According to HSE, a pair made of a C-on-O substitution and a vacancy on the O sublattice in monoclinic HfO₂ (space group P2₁/c, No. 14) (remark: C_O–v_O(+8) may not be converged; C_O–v_O(+6) may not be converged) has a transition level (+8/+6) above Ev of 1.19 eV and a transition level (+8/+6) below Ec of 4.50 eV.
According to r²SCAN, cubic Cs₄RbZn₃F₁₂ (space group Im3̄m, No. 229) has a magnetic moment of 0.1 μB per atom.
At the r2SCAN+rVV10 level, orthorhombic ZnCl₂ (space group Pna2₁, No. 33) shows an elastic stiffness C11 of 32.8 GPa, an elastic stiffness C12 of 13.1 GPa, an elastic stiffness C13 of 7.2 GPa, an elastic stiffness C22 of 20.6 GPa, an elastic stiffness C23 of 7.6 GPa and an elastic stiffness C33 of 37.3 GPa.
According to r2SCAN with spin–orbit coupling, triclinic MnIn(BO₃)₂ (space group P1̄, No. 2) has a mL(Mn) with the spin axis along [1 −0.96 −0.47] of -0.025 μ_B.